Computed values

According to r²SCAN+rVV10 with HSE06 band edges, Ag on Hg's site in cinnabar-type HgSe (P3221) (in the growth that favours it most) (remark: further charges may be stable) has a defect formation enthalpy with the Fermi energy at midgap of 0.28 eV.